Simulation summary

PBE predicts that TbCrO4 (I41/amd) has a shear modulus of 45.1 GPa and a Young's modulus of 121 GPa.
r2SCAN gives V2Ru4SiAs (P4/mmm) a shear modulus of 123 GPa and a Young's modulus of 317 GPa.
r2SCAN+rVV10 gives Si6C8N3F15 (P3) a shear modulus of 34 GPa and a Young's modulus of 84 GPa.
r2SCAN predicts that cubic RhPdZn2 (Fm-3m) has a shear modulus of 77 GPa and a Young's modulus of 203 GPa.